Calculated properties

Sr2Eu2Sb2O (I4/mmm) was studied in r²SCAN+rVV10, where its net spin moment equals 2.00 μB per atom.

Zn3SeTe2 (C222) (-0.75% biaxial strain in the (001) plane) was studied in HSE06, where its theoretical minimum direct energy gap equals 1.375 eV, its hole effective mass mh* harmonically averaged over directions equals 0.327 m_0, its strain-induced change in total energy equals 0.938 meV per atom and its avg. in-plane stress (+ = tension) equals -0.729 GPa.

Within r2SCAN, KSbO2 (C2/c) is found to have a mean phonon frequency ⟨ω⟩ for K atoms of 128 cm-1, a mean phonon frequency ⟨ω⟩ for Sb atoms of 161 cm-1 and a mean phonon frequency ⟨ω⟩ for O atoms of 382 cm-1.

TiMoGeC3 (P3m1) (on the lattice of TiMoSiC3) was studied in PBEsol, where its average DOS within approximately ±0.4 eV of the Fermi level equals 0.179 states/eV per atom.